Computed values

V$_4$SrO$_9$ [P4/n], temperature: 300, mass of: Sr, mass: 300.0 by Boltzmann equation in the hybrid HSE06, with Sr's mass set to 300 (remark: without scattering by spins) → mean lattice thermal conductivity at 300 K by the Boltzmann equation in HSE06, with one element's mass changed 4.14 W/(m K), lattice thermal conductivity in its best direction at 300 K by the Boltzmann equation in HSE06, with one element's mass changed 5.06 W/(m K), lattice thermal conductivity in its worst direction at 300 K by the Boltzmann equation in HSE06, with one element's mass changed 2.30 W/(m K), ratio of the best direction's lattice thermal conductivity to the worst's at 300 K by the Boltzmann equation in HSE06, with one element's mass changed 2.20, mean lattice thermal conductivity with one isotope of each element at 300 K by the Boltzmann equation in HSE06, with one element's mass changed 4.20 W/(m K), lattice thermal conductivity along a at 300 K by the Boltzmann equation in HSE06, with one element's mass changed 5.06 W/(m K)